Computed values

| Crystal | Symmetry | Theory | Formation energy [eV atom⁻¹] | experimental value |
|---|---|---|---|---|
| Sc2GeTe | R3m | MS0 | -1.02 | - |
| InSbSe | Cm | r2SCAN+rVV10 | -0.41 | - |
| BeF₂ | I4₁/a | r2SCAN0 | -3.59 | BeF2 (α (hexagonal, α-quartz type)): formation enthalpy -245.4 kcal/mol (298 K, calorimetry plus transition enthalpy) |
| B3AlAsSb3 | P3m1 | mBEEF | 0.30 | - |